With WC, we obtain for Sc₃CuPt (P2/m) (superlattice period 1 + 1) a density of states within about 0.4 eV of the Fermi level of 0.921 states/eV per atom.